ZnZr6N4 (Cmcm), interstitial Be | r²SCAN | Be-induced change in net cell magnetic moment (one atom added) 0.00 Bohr magnetons